Simulation summary

Ba3IrZn in P21/m, no. 11 by r²SCAN+rVV10 → E_hull 64 meV atom⁻¹, cohesion energy 3.37 eV per atom, density of states at the Fermi energy 0.70 per eV per atom, bare linear specific-heat coefficient γb 8.30 mJ/(mol K²), density 5.85 g/cm³, ΔEf with SOC -0.161 eV per atom
Cs3MnBr5 in I4/mcm, no. 140 by r²SCAN+U+rVV10 → heat capacity at constant volume (50 K) 152.1 J/(mol K), heat capacity at constant volume (100 K) 194.4 J/(mol K), heat capacity at constant volume (200 K) 215.1 J/(mol K), heat capacity at constant volume (298 K) 220.5 J/(mol K), heat capacity at constant volume (600 K) 223.2 J/(mol K), heat capacity at constant volume (1000 K) 224.1 J/(mol K)
yttrium tritelluride (YTe3) in Cmcm, no. 63 by r²SCAN+rVV10 → heat capacity at constant volume (50 K) 50.8 J/(mol K), heat capacity at constant volume (100 K) 82.0 J/(mol K), heat capacity at constant volume (200 K) 94.8 J/(mol K), heat capacity at constant volume (298 K) 97.6 J/(mol K), heat capacity at constant volume (600 K) 99.2 J/(mol K), heat capacity at constant volume (1000 K) 99.6 J/(mol K)
Ac3Cu2CmO8 in P4mm, no. 99 by r2SCAN meta-GGA → E_hull 33 meV atom⁻¹, cohesion energy 5.98 eV per atom, density of states at the Fermi energy 0.25 per eV per atom, bare linear specific-heat coefficient γb 0.71 ×10⁻⁴ k_B/K per atom, density 9.31 g/cm³, M_tot 0.00 μB per formula unit
amorphous Si0.41B0.34Ca0.25O1.58 by r²SCAN+rVV10 (remark: a learned potential made the glass) → S_vib(300 K) 1.86 k_B per atom, ZPVE 103 meV atom⁻¹
Ta2FeRu5B2 in P4/mbm, no. 127 by r2SCAN meta-GGA → E_hull 0.0 meV atom⁻¹, cohesion energy 6.93 eV per atom, density of states at the Fermi energy 0.33 per eV per atom, bare linear specific-heat coefficient γb 7.8 mJ/(mol K²), density 12.39 g/cm³, ΔEf with SOC -0.491 eV per atom
Ni7Sb in P-6m2, no. 187 by PBEsol+DMFT → Sommerfeld coefficient γ 72.824 mJ/(mol K²)
amorphous B24Fe67Si9 by r2SCAN meta-GGA (remark: a learned potential made the glass) → S_vib(300 K) 2.75 k_B per atom, ZPVE 54.0 meV atom⁻¹
Zr10MnSb5 in I422, no. 97 by r2SCAN meta-GGA → E_hull 0.0 meV atom⁻¹, cohesion energy 5.27 eV per atom, density of states at the Fermi energy 0.68 per eV per atom, bare linear specific-heat coefficient γb 25.8 mJ/(mol K²), density 7.49 g/cm³, ΔEf with SOC -0.713 eV per atom
MgInSnBi in P4mm, no. 99 by r²SCAN+rVV10 → E_hull 117 meV atom⁻¹, cohesion energy 2.64 eV per atom, density of states at the Fermi energy 0.39 per eV per atom, bare linear specific-heat coefficient γb 3.72 mJ/(mol K²), density 7.33 g/cm³, ΔEf with SOC -0.014 eV per atom
Ca5CuAg4 in P4/mmm, no. 123 by r2SCAN meta-GGA → E_hull 50 meV atom⁻¹, cohesion energy 2.80 eV per atom, density of states at the Fermi energy 0.78 per eV per atom, bare linear specific-heat coefficient γb 18.4 mJ/(mol K²), density 4.73 g/cm³
PaPu4O10 in I4/m, no. 87 by r²SCAN+U → E_hull 1 meV atom⁻¹, density of states at the Fermi energy 0.46 per eV per atom, bare linear specific-heat coefficient γb 16.2 mJ/(mol K²), density 11.37 g/cm³, N(EF) with SOC 0.49 per eV per atom
Mo2RhAl in P4/mmm by PBEsol+DMFT → Sommerfeld coefficient γ 6.480 mJ/(mol K²)
CrPd in Pnma, no. 62 by r2SCAN meta-GGA → E_hull 48 meV atom⁻¹, cohesion energy 3.89 eV per atom, density of states at the Fermi energy 0.97 per eV per atom, bare linear specific-heat coefficient γb 4.56 mJ/(mol K²), density 8.89 g/cm³
Sc4NiIr2 in R-3m, no. 166 by r2SCAN meta-GGA → E_hull 0.0 meV atom⁻¹, cohesion energy 5.85 eV per atom, density of states at the Fermi energy 0.51 per eV per atom, bare linear specific-heat coefficient γb 8.33 mJ/(mol K²), density 8.08 g/cm³, ΔEf with SOC -0.835 eV per atom
Sr2InOsO6 in P21/c, no. 14 by r2SCAN meta-GGA → heat capacity at constant volume (50 K) 40 J/(mol K), heat capacity at constant volume (100 K) 100 J/(mol K), heat capacity at constant volume (200 K) 170 J/(mol K), heat capacity at constant volume (298 K) 203 J/(mol K), heat capacity at constant volume (600 K) 235 J/(mol K), heat capacity at constant volume (1000 K) 244 J/(mol K)